Computed values

| crystal | space group | method | remark | result |
|---|---|---|---|---|
| spinel trisilicon tetranitride | - | PET-MAD-S 1.6+D3(BJ) (machine-learned potential) | - | volume of the unit cell 456.6 Å³; number of formula units Z 8 |
| monoclinic Mg$_5$ZnO$_6$ | C2/m, monoclinic | r2SCAN | - | unit cell volume (Z = 2) 223.7 Å³; volume per atom 9.322 Å³ |
| CuPt-ordered InAs$_{0.5}$Sb$_{0.5}$ | - | PET-OMAD-S (machine-learned potential) | - | volume of the unit cell (hexagonal axes, 12 atoms) 376.7 Å³ |
| Y2NiZn16 | R3m | r2SCAN | - | unit cell volume (hexagonal axes, Z = 3) 868.1 Å³ |
| tetragonal Ta$_3$Nb$_2$Ag | P4/mmm, tetragonal | PBEsol | - | conventional cell volume 105.1 Å³; number of formula units Z 1 |
| trigonal MgZn$_2$O$_3$ | P$\bar{3}$m1, trigonal | rigid-ion Morse (force field) | - | cell volume 55.25 Å³; number of formula units Z 1; volume per atom 9.208 Å³ |
| cubic Cs$_2$RbIrH$_6$ | Fm$\bar{3}$m, cubic | PBEsol | - | cell volume (Z = 4) 689.6 Å³ |
| triclinic Mo$_{11}$OsSi$_{24}$ | P1, triclinic | r2SCAN | - | cell volume V 478.4 Å³; number of atoms in the cell 36 |
| monoclinic HgGaS$_2$Cl | P2/m, monoclinic | optB88-vdW | doubtful: it relaxed to a cell whose proportions differ from the given one's by over 8% | unit cell volume 121.4 Å³; number of atoms in the cell 5 |
| hexagonal Zr$_6$CoAlSb | P$\bar{6}$2m, hexagonal | MACE-MPA-0 (machine-learned potential) | doubtful: it relaxed to a cell whose proportions differ from the given one's by over 8% | unit cell volume 370.5 Å³; number of formula units Z 2 |
| rock salt germanium(II) telluride | - | LAK | - | conventional cell volume 227.5 Å³; number of atoms in the cell 8 |
| Sc2CoSi | Fm-3m | r2SCAN | - | unit cell volume (16 atoms) 266.6 Å³ |
| hexagonal NiNbP$_2$ | P6$_3$/mmc, hexagonal | r2SCAN | - | unit cell volume (8 atoms) 112.2 Å³; volume per atom 14.03 Å³ |
| orthorhombic CoNi$_4$Ru$_3$ | Cmm2, orthorhombic | PET-OMat-S (machine-learned potential) | - | cell volume 191.4 Å³; number of formula units Z 2; volume per atom 11.96 Å³ |
| CeMn2I8 | C2/m | r2SCAN+U+rVV10 | - | unit cell volume (Z = 2) 996.2 Å³ |
| orthorhombic CsLu$_7$S$_{11}$ | Cmce, orthorhombic | revPBE | - | unit cell volume 4017 Å³; number of atoms in the cell 152 |
| Ba3Al2Si2 | Immm | PBEsol | - | volume of the unit cell (Z = 2) 422.6 Å³ |
| tetragonal CuSnO$_2$ | P4mm, tetragonal | rev-vdW-DF2 | - | cell volume (Z = 1) 62.08 Å³ |
| tetragonal Hf$_4$CuAu | P4/mmm, tetragonal | r2SCAN | - | volume of the unit cell (6 atoms) 116.6 Å³ |
| Sc3BS6 | Cmc21 | r2SCAN | - | unit cell volume (Z = 4) 744.4 Å³ |
| HfS2Br2 | C2/m | rev-vdW-DF2 | - | volume of the conventional unit cell 519.7 Å³; number of atoms in the cell 20; volume per atom 25.98 Å³ |
| cubic Rb$_2$HgSe | Fm$\bar{3}$m, cubic | r2SCAN+rVV10 | - | unit cell volume (Z = 4) 542.9 Å³ |
| trigonal TiMoSSe$_3$ | P3m1, trigonal | HSE06+D3(BJ) | - | volume of the conventional unit cell (Z = 1) 114.4 Å³ |
| monoclinic Se$_2$I | C2/m, monoclinic | rVV10 | - | volume of the unit cell (12 atoms) 382.9 Å³ |
| tetragonal ScNi$_6$Bi | P4/mmm, tetragonal | r2SCAN | - | volume of the unit cell 103.8 Å³; number of formula units Z 1; volume per atom 12.98 Å³ |
| rhombohedral ordered AlP$_{0.5}$As$_{0.5}$ | R$\bar{3}$m, rhombohedral | PET-OMat-S (machine-learned potential) | - | cell volume (hexagonal axes) 209.4 Å³; number of atoms in the cell 12 |
| Ba2SrZn | Cmm2 | PET-OMAD-S (machine-learned potential) | - | unit cell volume (Z = 2) 340.1 Å³ |
| tetragonal NbRh | P4/mmm, tetragonal | MACE-MPA-0 (machine-learned potential) | - | cell volume V (Z = 1) 32.02 Å³ |
| monoclinic CuNiO$_2$ | C2/m, monoclinic | CHGNet 0.3.0 (machine-learned potential) | - | unit cell volume 88.78 Å³; number of atoms in the cell 8; volume per atom 11.10 Å³ |
| CsTlHg2Sb2 | P-3m1 | r2SCANh | - | volume of the unit cell (6 atoms) 217.8 Å³ |
| ZrSnSiGeO8 | I-4m2 | LDA | - | unit cell volume 264.2 Å³; number of formula units Z 2; volume per atom 11.01 Å³ |
| InAlGa2N3P | Pm | PBE | - | cell volume 117.0 Å³; number of formula units Z 1 |